Calculated properties

rhombohedral Al3PtLa2 in R-3m, at 0.5 GPa by PBEsol => lowest zone-center optical phonon frequency (negative if imaginary) 83.58 cm⁻¹